DFT results

Crystal  Space group  Theory  Calculated band gap [eV]
NiHf$_4$Te$_3$ (nickel hafnium telluride)  P4/nmm, #129  r²SCAN+rVV10  0.0
Zr$_2$Nb$_2$Si$_3$ (zirconium niobium silicide)  C2/m, #12  HISS  0.0
LaScAl$_4$ intermetallic  Pmma, #51  DFT (PBEsol)  0.0
Ba$_2$Mg$_4$CoPt intermetallic  Pm, #6  HSEsol  0.0